When La2CoN2 (I4/mmm) is calculated with r2SCAN+rVV10, the cell volume V is 170.4 Å³, the number of atoms in the cell is 10 and the volume per atom is 17.04 Å³.